According to r2SCAN+rVV10 with HSE06 band edges, a Nd-on-Hg substitution in MgHg2Se3 (magnesium mercury selenide) [Imm2] (remark: 4f levels left out) has a transition level above valence band (+1/0) of 0.96 eV and a transition level below conduction band (+1/0) of 0.01 eV.
At the LC-ωPBE level, NaAgI6 (sodium silver iodide) [P-1] ((001)-plane biaxial strain: +1.5%) (remark: doubtful: it relaxed to a cell whose proportions differ from the given one's by over 8%) shows a volume of 49 Å³/atom.
At the r2SCAN level, YHSe [P-6m2] (at 300 K) shows a frequency below which heat is carried in 100 nm grains (50%) of 119 cm-1 and a frequency below which heat is carried in 100 nm grains (90%) of 174 cm-1.
According to r2SCAN+U, Ni2Mn3FeP6O24 [P1] has an effective density of valence states at 300 K of 1.9e+20 per cm³, a distance to the next valence band of its spin of 0.72 eV and a distance to the valence top of the other spin of 0.84 eV.
According to PBEsol+DMFT, substitutional Pd in bcc Cr (1 out of 32) has a largest lasting moment of a d shell in the paramagnet of 0.181 μB and a largest instantaneous moment of a d shell of 1.966 μB.
According to PBEsol, Cu2Sr2SiGe [P-6m2] has a density of states within about 0.2 eV of the Fermi level of 0.752 states/eV per atom, a shear modulus (Hill average) of 29.69 GPa, a Young's modulus (Hill average) of 76.72 GPa, an elastic constant C11 of 113.5 GPa, an elastic constant C12 of 65.40 GPa and an elastic constant C13 of 30.11 GPa.
At the r2SCAN level, La2MgIr3Sn4 [P-4m2] shows a density of 9.88 g/cm³.
At the r2SCAN+rVV10 level, SiBCaOxNy glass (Si:B:Ca = 66:27:7, O:N = 81:19) (remark: a learned potential made the glass) shows a longitudinal speed of sound of 6.70 km/s and a transverse speed of sound of 3.83 km/s.